We ran DFT-PBEsol on Re2CuAl (No. 47) and found that its unit cell volume (4 atoms) is 55.38 Å³ and its volume per atom is 13.85 Å³.

When Ta2TiWN2 (No. 11) is calculated with DFT-r2SCAN, the unit cell volume (Z = 2) is 149.8 Å³.